{"formula": "tetragonal CdPb3O4", "sg": "P4mm", "case": "two-dimensional structure, 2L", "xc": "rev-vdW-DF2", "cleavage energy E_cl [J/m^2]": 0.3}
{"formula": "orthorhombic KCu2Cl3", "sg": "Cmcm", "xc": "r2SCAN meta-GGA", "formation energy per atom [eV per atom]": -1.1}